Simulation summary

Formula & Space group & System & Theory & Néel temperature from HSE06 energy mapping [K] & experiment \\
\hline
rhombohedral FeF3 & R-3c & transition: Néel & HSE06 fit to orders, Monte Carlo & 354 & Néel temperature = 363 K (crystalline, canted antiferromagnet) \\